Crystal, Space group, Theory, Remark, Result
orthorhombic dicesium telluride, #62, PET-OMat-S+D3(BJ) (machine-learned potential), -, cell volume 619.2 Å³; number of formula units Z 4; volume per atom 51.60 Å³
gallium mononitride, -, optB88-vdW, -, cell volume (4 atoms) 47.57 Å³; volume per atom 11.89 Å³
tetragonal MgTaPd6, #123, SevenNet-0 (machine-learned potential), -, cell volume 125.8 Å³; number of atoms in the cell 8; volume per atom 15.72 Å³
Rb2NaFeF6, Fm-3m, BLYP, -, cell volume 644.9 Å³; number of atoms in the cell 40
wolframite-type nickel tungsten oxide, -, PBEsol, not the ground state, cell volume 124.7 Å³; number of formula units Z 2; volume per atom 10.39 Å³
NbNOF6, P-1, r2SCANh, -, cell volume 250.2 Å³; number of formula units Z 2
orthorhombic La3SbP, #62, r2SCAN+rVV10, -, cell volume (Z = 4) 612.4 Å³
trigonal Zr3TiIn2C2, #156, PBEsol, -, cell volume 137.0 Å³; number of formula units Z 1; volume per atom 17.12 Å³
Pb2PdO3, Immm, LDA, -, cell volume (12 atoms) 180.2 Å³
monoclinic VNi2Ge, #11, PBEsol, -, cell volume (Z = 2) 95.09 Å³; volume per atom 11.89 Å³
cubic ScRhIrIn, #216, r²SCAN, -, cell volume (16 atoms) 262.9 Å³; volume per atom 16.43 Å³
Mg2Zn3O5, Imm2, PBEsol, -, cell volume (20 atoms) 237.1 Å³; volume per atom 11.86 Å³